DFT results

When B2 TiBe is calculated with r2SCAN, the volume is 13 Å3/atom.